r²SCAN+rVV10 predicts that Hf2TeS6 [C2/m, monoclinic] (T/K = 300) has an upper cut-off frequency enclosing 50% of the integrated spectral thermal conductivity κ(ω) for 100 nm grains of 48 cm-1 and an upper cut-off frequency enclosing 90% of the integrated spectral thermal conductivity κ(ω) for 100 nm grains of 125 cm-1.

r2SCAN predicts that Ba7PtB6O18 [R-3, rhombohedral] (T/K = 600) has an upper cut-off frequency enclosing 50% of the integrated spectral thermal conductivity κ(ω) for 100 nm grains of 41 cm-1 and an upper cut-off frequency enclosing 90% of the integrated spectral thermal conductivity κ(ω) for 100 nm grains of 119 cm-1.

r²SCAN+rVV10 predicts that ThSe2 (thorium diselenide) [Pnma, orthorhombic] (T/K = 600) has an upper cut-off frequency enclosing 50% of the integrated spectral thermal conductivity κ(ω) for 100 nm grains of 43 cm-1 and an upper cut-off frequency enclosing 90% of the integrated spectral thermal conductivity κ(ω) for 100 nm grains of 142 cm-1.

r²SCAN+rVV10 predicts that SnRbCsTeS2 [C2/m, monoclinic] (T/K = 300) has an upper cut-off frequency enclosing 50% of the integrated spectral thermal conductivity κ(ω) for 100 nm grains of 25 cm-1 and an upper cut-off frequency enclosing 90% of the integrated spectral thermal conductivity κ(ω) for 100 nm grains of 79 cm-1.

r2SCAN predicts that Sn2Ag3Ge3P6 [I-43m, cubic] (T/K = 300) has an upper cut-off frequency enclosing 50% of the integrated spectral thermal conductivity κ(ω) for 100 nm grains of 38 cm-1 and an upper cut-off frequency enclosing 90% of the integrated spectral thermal conductivity κ(ω) for 100 nm grains of 310 cm-1.

r2SCAN predicts that Ba2CaWO6 [C2/m] (at 300 K) has an upper cut-off frequency enclosing 50% of the integrated spectral thermal conductivity κ(ω) for 100 nm grains of 115 cm-1 and an upper cut-off frequency enclosing 90% of the integrated spectral thermal conductivity κ(ω) for 100 nm grains of 373 cm-1.

r2SCAN gives CsUO3Cl [P21/m] (at 300 K) an upper cut-off frequency enclosing 50% of the integrated spectral thermal conductivity κ(ω) for 100 nm grains of 63 cm-1 and an upper cut-off frequency enclosing 90% of the integrated spectral thermal conductivity κ(ω) for 100 nm grains of 488 cm-1.

r2SCAN predicts that Al2O3 [C2/m] (at 300 K) has an upper cut-off frequency enclosing 50% of the integrated spectral thermal conductivity κ(ω) for 100 nm grains of 154 cm-1 and an upper cut-off frequency enclosing 90% of the integrated spectral thermal conductivity κ(ω) for 100 nm grains of 458 cm-1.

r2SCAN predicts that Ba2LuSbO6 [Fm-3m] (at 300 K) has an upper cut-off frequency enclosing 50% of the integrated spectral thermal conductivity κ(ω) for 100 nm grains of 119 cm-1 and an upper cut-off frequency enclosing 90% of the integrated spectral thermal conductivity κ(ω) for 100 nm grains of 214 cm-1.

r2SCAN gives Co5FeS8 [F-43m] (at 300 K) an upper cut-off frequency enclosing 50% of the integrated spectral thermal conductivity κ(ω) for 100 nm grains of 97 cm-1 and an upper cut-off frequency enclosing 90% of the integrated spectral thermal conductivity κ(ω) for 100 nm grains of 233 cm-1.

r²SCAN+U predicts that NASICON-type MnTi4P6O24 (T/K = 300) has an upper cut-off frequency enclosing 50% of the integrated spectral thermal conductivity κ(ω) for 100 nm grains of 96 cm-1 and an upper cut-off frequency enclosing 90% of the integrated spectral thermal conductivity κ(ω) for 100 nm grains of 354 cm-1.

r2SCAN gives CaGeB2O6 [R-3, rhombohedral] (T/K = 300) an upper cut-off frequency enclosing 50% of the integrated spectral thermal conductivity κ(ω) for 100 nm grains of 118 cm-1 and an upper cut-off frequency enclosing 90% of the integrated spectral thermal conductivity κ(ω) for 100 nm grains of 255 cm-1.

r2SCAN gives RhGaCa2O5 [Cmc21, orthorhombic] (T/K = 300) an upper cut-off frequency enclosing 50% of the integrated spectral thermal conductivity κ(ω) for 100 nm grains of 114 cm-1 and an upper cut-off frequency enclosing 90% of the integrated spectral thermal conductivity κ(ω) for 100 nm grains of 267 cm-1.

r2SCAN predicts that Bi12NbO20 [I23] (at 300 K) has an upper cut-off frequency enclosing 50% of the integrated spectral thermal conductivity κ(ω) for 100 nm grains of 28 cm-1 and an upper cut-off frequency enclosing 90% of the integrated spectral thermal conductivity κ(ω) for 100 nm grains of 179 cm-1.

r2SCAN predicts that MoYN3 [Cmcm, orthorhombic] (T/K = 300) has an upper cut-off frequency enclosing 50% of the integrated spectral thermal conductivity κ(ω) for 100 nm grains of 117 cm-1 and an upper cut-off frequency enclosing 90% of the integrated spectral thermal conductivity κ(ω) for 100 nm grains of 332 cm-1.

r²SCAN+rVV10 gives Ba6Rb2Sb5HO [I4/mcm, tetragonal] (T/K = 300) an upper cut-off frequency enclosing 50% of the integrated spectral thermal conductivity κ(ω) for 100 nm grains of 33 cm-1 and an upper cut-off frequency enclosing 90% of the integrated spectral thermal conductivity κ(ω) for 100 nm grains of 83 cm-1.

r2SCAN predicts that YSc3B4O12 [P-1, triclinic] (T/K = 600) has an upper cut-off frequency enclosing 50% of the integrated spectral thermal conductivity κ(ω) for 100 nm grains of 113 cm-1 and an upper cut-off frequency enclosing 90% of the integrated spectral thermal conductivity κ(ω) for 100 nm grains of 312 cm-1.

r²SCAN+U predicts that rhombohedral iron trifluoride (T/K = 300) has an upper cut-off frequency enclosing 50% of the integrated spectral thermal conductivity κ(ω) for 100 nm grains of 94 cm-1 and an upper cut-off frequency enclosing 90% of the integrated spectral thermal conductivity κ(ω) for 100 nm grains of 326 cm-1.

r²SCAN+U predicts that CoZnSrF6 [P-31c, trigonal] (T/K = 300) has an upper cut-off frequency enclosing 50% of the integrated spectral thermal conductivity κ(ω) for 100 nm grains of 58 cm-1 and an upper cut-off frequency enclosing 90% of the integrated spectral thermal conductivity κ(ω) for 100 nm grains of 147 cm-1.

r2SCAN gives NaHF2 [Pnnm] (at 300 K) an upper cut-off frequency enclosing 50% of the integrated spectral thermal conductivity κ(ω) for 100 nm grains of 88 cm-1 and an upper cut-off frequency enclosing 90% of the integrated spectral thermal conductivity κ(ω) for 100 nm grains of 175 cm-1.

r²SCAN+rVV10 gives GaInZnSe4 [I-4, tetragonal] (T/K = 600) an upper cut-off frequency enclosing 50% of the integrated spectral thermal conductivity κ(ω) for 100 nm grains of 44 cm-1 and an upper cut-off frequency enclosing 90% of the integrated spectral thermal conductivity κ(ω) for 100 nm grains of 83 cm-1.

r2SCAN predicts that GeTa2O6 [Cc, monoclinic] (T/K = 600) has an upper cut-off frequency enclosing 50% of the integrated spectral thermal conductivity κ(ω) for 100 nm grains of 60 cm-1 and an upper cut-off frequency enclosing 90% of the integrated spectral thermal conductivity κ(ω) for 100 nm grains of 322 cm-1.

r²SCAN+U predicts that Ni2CrTi3P6O24 [R3, rhombohedral] (T/K = 600) has an upper cut-off frequency enclosing 50% of the integrated spectral thermal conductivity κ(ω) for 100 nm grains of 74 cm-1 and an upper cut-off frequency enclosing 90% of the integrated spectral thermal conductivity κ(ω) for 100 nm grains of 227 cm-1.

r2SCAN gives Gd4Na5Si4O16F [I-4, tetragonal] (T/K = 300) an upper cut-off frequency enclosing 50% of the integrated spectral thermal conductivity κ(ω) for 100 nm grains of 53 cm-1 and an upper cut-off frequency enclosing 90% of the integrated spectral thermal conductivity κ(ω) for 100 nm grains of 255 cm-1.

r2SCAN gives Y3AlO6 [Cmc21] (at 300 K) an upper cut-off frequency enclosing 50% of the integrated spectral thermal conductivity κ(ω) for 100 nm grains of 83 cm-1 and an upper cut-off frequency enclosing 90% of the integrated spectral thermal conductivity κ(ω) for 100 nm grains of 277 cm-1.

r2SCAN predicts that Ti5PtBa6O18 [P3m1, trigonal] (T/K = 600) has an upper cut-off frequency enclosing 50% of the integrated spectral thermal conductivity κ(ω) for 100 nm grains of 60 cm-1 and an upper cut-off frequency enclosing 90% of the integrated spectral thermal conductivity κ(ω) for 100 nm grains of 219 cm-1.

r²SCAN+rVV10 gives LaAgSe2 [P21/c] (at 300 K) an upper cut-off frequency enclosing 50% of the integrated spectral thermal conductivity κ(ω) for 100 nm grains of 33 cm-1 and an upper cut-off frequency enclosing 90% of the integrated spectral thermal conductivity κ(ω) for 100 nm grains of 112 cm-1.

r²SCAN+rVV10 gives PbFCl-type barium fluoride bromide (T/K = 600) an upper cut-off frequency enclosing 50% of the integrated spectral thermal conductivity κ(ω) for 100 nm grains of 57 cm-1 and an upper cut-off frequency enclosing 90% of the integrated spectral thermal conductivity κ(ω) for 100 nm grains of 108 cm-1.

r²SCAN+U predicts that Fe2(SO4)3 (ferric sulphate) [R-3, rhombohedral] (T/K = 300) has an upper cut-off frequency enclosing 50% of the integrated spectral thermal conductivity κ(ω) for 100 nm grains of 82 cm-1.

r2SCAN predicts that BaY2F8 [C2/m] (at 300 K) has an upper cut-off frequency enclosing 50% of the integrated spectral thermal conductivity κ(ω) for 100 nm grains of 76 cm-1 and an upper cut-off frequency enclosing 90% of the integrated spectral thermal conductivity κ(ω) for 100 nm grains of 266 cm-1.

r2SCAN gives GaCuSeS [Cc, monoclinic] (T/K = 600) an upper cut-off frequency enclosing 50% of the integrated spectral thermal conductivity κ(ω) for 100 nm grains of 47 cm-1 and an upper cut-off frequency enclosing 90% of the integrated spectral thermal conductivity κ(ω) for 100 nm grains of 91 cm-1.

r2SCAN predicts that Mo4Zr9O3 [P63/mmc, hexagonal] (T/K = 300) has an upper cut-off frequency enclosing 50% of the integrated spectral thermal conductivity κ(ω) for 100 nm grains of 81 cm-1 and an upper cut-off frequency enclosing 90% of the integrated spectral thermal conductivity κ(ω) for 100 nm grains of 151 cm-1.